Computed values

La2YCoSn in P4/mmm by r2SCAN -> wavelength of the reflectance dip 450 nm, reflectance at the dip 46 %
tetragonal Cd4BeSe5 in I-4, tetragonal, Se interstitial by r2SCAN+rVV10 with HSE06 band edges -> number of unpaired electrons in the +2 charge state 0.00, number of unpaired electrons in the +1 charge state 1, number of unpaired electrons in the 0 charge state 0.00